We ran r²SCAN+rVV10 on La₂(CN₂)NCl (Cmmm) and found that its net magnetization is 0.00 μB per atom.
When PdSbS (P213) (on the lattice of NiSbS) is calculated with LDA, the mean density of states in a window of roughly ±0.4 eV centred on EF is 0.359 states/eV per atom.